[HSE06 hybrid DFT] MgPb2F6 (space group P21/c, monoclinic): volume of the conventional unit cell (18 atoms) = 258.7 Å³
[PET-OMAD-S (machine-learned potential)] CdCu2SiS2Te2 (space group Fmm2, orthorhombic): volume of the conventional unit cell (Z = 4) = 727.2 Å³, volume per atom = 22.72 Å³
[r2SCAN meta-GGA] In3Al2Ga2P7 (space group Imm2, orthorhombic): unit cell volume (Z = 2) = 630.8 Å³, volume per atom = 22.53 Å³
[HSE06 hybrid DFT] Zr2Ge (space group P4/nmm, tetragonal): volume of the conventional unit cell (6 atoms) = 120.2 Å³